Calculations on InAlPAs (Pmm2) with r²SCAN yield a lowest optical phonon at the zone centre (negative if imaginary) of 85.57 cm⁻¹, a mean lattice thermal conductivity at 300 K of 30.65 W/(m K) and a mean lattice thermal conductivity at 300 K with a single isotope of each element of 30.75 W/(m K).
With SG4, we obtain for Na3SeO4H (P-43m) a lowest optical phonon at the zone centre (negative if imaginary) of 132.6 cm⁻¹, a mean electronic relative permittivity of 3.052, a long-wavelength refractive index (mean over directions) of 1.747 and a birefringence (extraordinary less ordinary index) of 0.000.
With r2SCAN+rVV10, we obtain for C14H15BrN2O (P21) a bulk over shear modulus of 2.06, a longitudinal sound speed of 3.29 km/s, a transverse sound speed of 1.79 km/s, a mean sound speed of 1.99 km/s, a Debye temperature of 277 K and a minimum lattice thermal conductivity of 0.84 W/(m K).
With r²SCAN, we obtain for La3Y13O24 (C2) (remark: signs depend on the cell's orientation) a Pockels coefficient (r32) of -0.51 pm/V, a Pockels coefficient (r61) of 0.43 pm/V, a Pockels coefficient (r12) of 0.41 pm/V, a Pockels coefficient (r43) of -0.27 pm/V, a Pockels coefficient (r22) of -0.16 pm/V and a Pockels coefficient (r41) of 0.01 pm/V.
With HSE06+SOC, we obtain for mobile electrons in BaP4Te2 (Pnma) a Seebeck coefficient at 600 K (doping 1e+18 per cm³) of -548 μV/K, a Seebeck coefficient at 600 K (doping 1e+19 per cm³) of -354 μV/K, a Seebeck coefficient at 600 K (doping 1e+20 per cm³) of -187 μV/K and a Seebeck coefficient at 600 K (doping 1e+21 per cm³) of -89 μV/K.
With r2SCAN+rVV10 with HSE06 band edges, we obtain for a Ba4Ta2O9(0001) (P63/m)/Ba5Ta4O15(0001) (P-3m1) junction a valence offset (film less substrate) of 0.159 eV and a conduction offset (film less substrate) of 1.41 eV.
Calculations on K2BiHCl6 (P1) with r2SCAN+rVV10 yield an energy above hull of 47 meV/atom, a cohesive energy of 3.01 eV/atom, a density of 2.96 g/cm³ and a formation energy with spin-orbit coupling of -1.506 eV/atom.
With r2SCAN+rVV10, we obtain for Cr3C2(001) (Pnma) deposited on Al2O3(100) (C2/m) a shortest distance across of 2.12 Å and an interface dipole of 0.71 eV.
Calculations on BaPt2Au (R-3m) with r²SCAN yield a shear modulus of 27.5 GPa, a Young's modulus of 73.9 GPa, a Poisson ratio of 0.34, a density of 11.8 g/cm³, a hydrostatic bulk modulus of 71.5 GPa and a universal anisotropy index of 16.
With HSE, we obtain for an oxygen vacancy (VO) in pre-perovskite PbTiO3 (8h position, fractional coordinates 0.26, 0.55, 0) a transition level above valence band (+2/+1) of 2.77 eV, a transition level below conduction band (+2/+1) of 0.75 eV, a transition level above valence band (+1/0) of 2.97 eV, a transition level below conduction band (+1/0) of 0.55 eV, a transition level above valence band (0/-1) of 3.08 eV and a transition level below conduction band (0/-1) of 0.44 eV.
With r2SCAN+rVV10, we obtain for C12H18O2S (P-1) an electrons per atom (filled shells, C 2p) of 2.9, a band centre from the valence band top (filled shells, C 2p) of -4.90 eV, an electrons per atom (filled shells, H 1s) of 0.7, a band centre from the valence band top (filled shells, H 1s) of -5.36 eV, an electrons per atom (filled shells, O 2p) of 4.6 and a band centre from the valence band top (filled shells, O 2p) of -4.05 eV.
Calculations on NaBaCdSb (P4/nmm) with GGA-PBEsol yield a formation energy of -0.42 eV/atom.